DFT results

Q: What does r2SCAN give for tetragonal VRu3Si2 (space group P4/mmm, No. 123)?
A: The total magnetic moment is 1.15 μB per formula unit.

Task: estimate the r2SCAN+rVV10 result for orthorhombic Sm4AlSe2 (space group Cmcm, No. 63) (remark: 4f moments left out).
Answer: total spin moment per formula unit 0.00 μB

Q: What does rSCAN give for tetragonal Ba2TaOsO6 (space group P4/mmm, No. 123) (remark: doubtful; another spin order may be lower)?
A: The magnetic moment is 1.16 μB/formula unit.

Q: What does r2SCAN+rVV10 give for monoclinic VCu3P2 (space group C2/m, No. 12) (remark: the magnetic order is undecided)?
A: The magnetic moment is 0.08 μB per formula unit.

Task: estimate the r2SCAN result for tetragonal Ag3SiO4 (space group P4/nmm, No. 129).
Answer: total spin moment 0.83 μB per formula unit

Q: What does HSE06 give for tetragonal LaCoSb2 (space group P4/nmm, No. 129) (remark: other calculations of this phase find no net moment)?
A: The total magnetization is 1.96 μB per formula unit.

Task: estimate the r2SCAN+rVV10 result for rhombohedral Li4CdN2 (space group R3m, No. 160).
Answer: magnetic moment per formula unit 0.00 μB

Task: estimate the r2SCAN+rVV10+SOC result for trigonal V2S3Te (space group P3m1, No. 156) (remark: another spin order may be lower).
Answer: net moment per formula unit 2.37 μB

Q: What does r2SCAN+rVV10 give for Mg2ZnWN4 (space group Pmn21)?
A: The net moment per formula unit is 0.00 μB.

Task: estimate the r2SCAN+rVV10 result for LiYGeS3 (space group P21/m).
Answer: total magnetic moment per formula unit 0.00 μB

Task: estimate the PBEsol result for monoclinic Mg2Ni7 (space group C2/m, No. 12) (remark: the magnetic order is undecided).
Answer: magnetic moment per formula unit 1.75 μB

Q: What does r2SCAN give for tetragonal manganese aluminum (MnAl) (space group I41/amd, No. 141)?
A: The total spin moment is 3.01 μB/formula unit.

Task: estimate the r2SCAN+rVV10 result for orthorhombic CsBa20O20 (space group Fmmm, No. 69).
Answer: total magnetic moment 0.00 μB per formula unit

Q: What does PBEsol give for tetragonal PrLuAgZn (space group P4mm, No. 99) (remark: doubtful; another spin order may be lower)?
A: The total spin moment per formula unit is 2.53 μB.

Task: estimate the MS2 result for tetragonal PrNiB (space group P4/nmm, No. 129) (remark: 4f moments left out).
Answer: total spin moment per formula unit 0.00 μB

Task: estimate the r2SCAN+rVV10 result for orthorhombic Ca2RuO3I (space group Cmcm, No. 63).
Answer: magnetic moment 0.00 μB/formula unit

Task: estimate the r2SCAN result for Ni2AlB3 (space group P63/mmc).
Answer: net moment 0.00 μB/formula unit

Task: estimate the r2SCAN result for W6B (space group Fmmm).
Answer: magnetic moment 0.00 μB/formula unit

Task: estimate the r2SCAN result for monoclinic lithium tetrasilicate (Li2Si4O9) (space group C2, No. 5).
Answer: net moment 0.00 μB/formula unit

Q: What does r2SCAN give for CoNi5 (space group P-62m)?
A: The magnetic moment per formula unit is 5.53 μB.

Q: What does PBEsol give for ScZr2V (space group Pmm2) (remark: another spin order may be lower)?
A: The magnetic moment is 1.01 μB per formula unit.

Task: estimate the r2SCAN+rVV10 result for triclinic CNS2F5 (space group P-1, No. 2).
Answer: magnetic moment 0.00 μB/formula unit

Task: estimate the HSEsol result for Hg7Zn24SiSe32 (space group Cm).
Answer: net magnetic moment 0.00 μB per formula unit

Task: estimate the r2SCAN result for tetragonal BaCu9Ge4 (space group I4/mcm, No. 140).
Answer: net magnetic moment 0.00 μB/formula unit